{"compound": "Eu2PdH4 (europium palladium hydride)", "space_group": "Pnma, No. 62", "method": "r²SCAN", "effective mass of electrons along the crystallographic a axis [mₑ]": 0.67, "m_e*[010] [mₑ]": 1.1, "electron mass parallel to the c-axis [mₑ]": 2.3}
{"compound": "MgRuF6 (magnesium ruthenium fluoride)", "space_group": "R-3, No. 148", "method": "r²SCAN", "electron mass parallel to the c-axis [mₑ]": 21}
{"compound": "C18H30CoN8O10", "space_group": "P-1, No. 2", "method": "r2SCAN+rVV10", "electron effective mass in a direction tilted 16 degrees from the a axis [mₑ]": 8.7, "m_e* at 8° from b [mₑ]": 35}
{"compound": "Tl3CuMn2Cl9", "space_group": "C2/m", "method": "r2SCAN+U", "out-of-plane (⊥ ab) electron effective mass m* [mₑ]": 0.43, "m_e*[010] [mₑ]": 0.62, "effective mass of electrons along the crystallographic a axis [mₑ]": 5.7}
{"compound": "CsK2TaTe4 (cesium potassium tantalum telluride)", "space_group": "I-42m, No. 121", "method": "r2SCAN+rVV10", "in-plane (ab) electron effective mass [mₑ]": 1.1, "electron mass parallel to the c-axis [mₑ]": 0.61}
{"compound": "KEr2Cu3Se5 (potassium erbium copper selenide)", "space_group": "Cmcm, No. 63", "method": "r²SCAN", "effective mass of electrons along the crystallographic a axis [mₑ]": 0.24, "m_e*[010] [mₑ]": 0.91, "electron mass parallel to the c-axis [mₑ]": 1.2}
{"compound": "K3Tb3ThSe8 (potassium terbium thorium selenide)", "space_group": "R-3m, No. 166", "method": "r2SCAN+rVV10", "in-plane (ab) electron effective mass [mₑ]": 0.66, "electron mass parallel to the c-axis [mₑ]": 0.86}
{"compound": "C12H11N3", "space_group": "P21", "method": "r2SCAN+rVV10", "m_e*[010] [mₑ]": 12, "electron effective mass m* along a direction tilted 8° from the reciprocal axis a* [mₑ]": 16, "effective mass of electrons at an angle of 8° to the crystallographic c axis [mₑ]": 37}
{"compound": "Zn2NF", "space_group": "I-42d, No. 122", "method": "r²SCAN", "in-plane (ab) electron effective mass [mₑ]": 0.21, "electron mass parallel to the c-axis [mₑ]": 0.26}
{"compound": "BaGa2Se4 (barium gallium selenide)", "space_group": "I422, No. 97", "method": "r2SCAN+rVV10", "in-plane (ab) electron effective mass [mₑ]": 0.38, "electron mass parallel to the c-axis [mₑ]": 0.34}
{"compound": "Sr2InMoO6 (strontium indium molybdenum oxide)", "space_group": "I4/mmm, No. 139", "method": "r2SCAN+U", "in-plane (ab) electron effective mass [mₑ]": 3.0, "electron mass parallel to the c-axis [mₑ]": 1.9}
{"compound": "Sn3Te2Cl2", "space_group": "C2/m, No. 12", "method": "r2SCAN+rVV10", "effective mass of electrons at an angle of 2° to the crystallographic c axis [mₑ]": 0.11, "m_e*[010] [mₑ]": 0.18, "electron effective mass m* along a direction tilted 2° from the reciprocal axis a* [mₑ]": 0.31}
{"compound": "Li2Ge4O9", "space_group": "Pca21, No. 29", "method": "r²SCAN", "electron mass parallel to the c-axis [mₑ]": 0.41, "effective mass of electrons along the crystallographic a axis [mₑ]": 0.44, "m_e*[010] [mₑ]": 0.45}
{"compound": "Sr2CeTa2N6 (strontium cerium tantalum nitride)", "space_group": "I4/mmm, No. 139", "method": "r²SCAN", "in-plane (ab) electron effective mass [mₑ]": 2.0}
{"compound": "Ni2Pd3O8 (nickel palladium oxide)", "space_group": "C2/m, No. 12", "method": "r2SCAN+U", "m_e* (25° from [101]) [mₑ]": 0.71, "m_e* (8° from [10−1]) [mₑ]": 2.7, "m_e*[010] [mₑ]": 2.8}
{"compound": "Sr2YNi2GaO7", "space_group": "Ima2, No. 46", "method": "r2SCAN+U", "effective mass of electrons along the crystallographic a axis [mₑ]": 1.1, "electron mass parallel to the c-axis [mₑ]": 1.1, "m_e*[010] [mₑ]": 1.1}
{"compound": "(N2H5)2(C6O4Cl2)", "space_group": "P21/c", "method": "r2SCAN+rVV10", "effective mass of electrons along the crystallographic a axis [mₑ]": 4.3, "m_e*[010] [mₑ]": 14}
{"compound": "DyNi(SO4)(OH)3", "space_group": "Pnma, No. 62", "method": "r2SCAN+U", "effective mass of electrons along the crystallographic a axis [mₑ]": 44}
{"compound": "C12H11FO4S", "space_group": "P-1, No. 2", "method": "r2SCAN+rVV10", "electron effective mass in a direction tilted 23 degrees from the a axis [mₑ]": 2.1, "effective mass of electrons at an angle of 14° to the crystallographic c axis [mₑ]": 4.5, "m_e* at 9° from the (010) plane normal [mₑ]": 5.9}
{"compound": "C24H27NO6", "space_group": "P1, No. 1", "method": "r2SCAN+rVV10", "effective mass of electrons along the crystallographic a axis [mₑ]": 1.8}
{"compound": "Ca3In2As4 (calcium indium arsenide)", "space_group": "C2/c, No. 15", "method": "r2SCAN+rVV10", "electron mass parallel to the c-axis [mₑ]": 0.38, "m_e*[010] [mₑ]": 0.46, "effective mass of electrons along the crystallographic a axis [mₑ]": 1.1}
{"compound": "C22H18Cu4I4N4S2", "space_group": "P-1", "method": "r2SCAN+rVV10", "effective mass of electrons along the crystallographic a axis [mₑ]": 8.5}
{"compound": "Ag3(AsF6)Br2", "space_group": "C2/m, No. 12", "method": "r²SCAN", "m_e* (28° from [101]) [mₑ]": 0.38, "m_e*[010] [mₑ]": 0.43, "m_e* (24° from [10−1]) [mₑ]": 0.53}
{"compound": "Ag2CuAlO4", "space_group": "P2/m", "method": "r²SCAN", "electron effective mass m* along a direction tilted 5° from the reciprocal axis a* [mₑ]": 0.59, "m_e*[010] [mₑ]": 1.4, "effective mass of electrons at an angle of 5° to the crystallographic c axis [mₑ]": 3.5}
{"compound": "Li3Mg2ReO6 (lithium magnesium rhenium oxide)", "space_group": "C2/m, No. 12", "method": "r²SCAN", "out-of-plane (⊥ ab) electron effective mass m* [mₑ]": 5.8, "m_e*[010] [mₑ]": 6.7, "effective mass of electrons along the crystallographic a axis [mₑ]": 19}
{"compound": "RbNiH3 (rubidium nickel hydride)", "space_group": "P63/mmc, No. 194", "method": "r²SCAN", "in-plane (ab) electron effective mass [mₑ]": 3.4, "electron mass parallel to the c-axis [mₑ]": 0.33}
{"compound": "NaMg2CoH8 (sodium magnesium cobalt hydride)", "space_group": "P-3m1, No. 164", "method": "r²SCAN", "in-plane (ab) electron effective mass [mₑ]": 0.59, "electron mass parallel to the c-axis [mₑ]": 1.3}
{"compound": "K2Hg3Si2S8", "space_group": "C2, No. 5", "method": "r2SCAN+rVV10", "[101]-direction electron mass [mₑ]": 0.30, "[10−1]-direction electron mass [mₑ]": 0.51, "m_e*[010] [mₑ]": 0.92}
{"compound": "Rb2Nb3Cl9", "space_group": "C2/m", "method": "r2SCAN+rVV10", "electron effective mass m* along a direction tilted 14° from the reciprocal axis a* [mₑ]": 14, "effective mass of electrons at an angle of 14° to the crystallographic c axis [mₑ]": 24, "m_e*[010] [mₑ]": 29}
{"compound": "Cu2MgTiS4 (copper magnesium titanium sulfide)", "space_group": "I-42m, No. 121", "method": "r²SCAN", "in-plane (ab) electron effective mass [mₑ]": 1.5, "electron mass parallel to the c-axis [mₑ]": 0.60}
{"compound": "C13H9BrOS", "space_group": "P21, No. 4", "method": "r2SCAN+rVV10", "m_e*[010] [mₑ]": 2.4, "m_e* (23° from [101]) [mₑ]": 2.8, "m_e* (33° from [10−1]) [mₑ]": 4.7}
{"compound": "C10H20N6NiO8S2", "space_group": "P-1", "method": "r2SCAN+rVV10", "effective mass of electrons along the crystallographic a axis [mₑ]": 2.7, "effective mass of electrons at an angle of 16° to the crystallographic c axis [mₑ]": 39}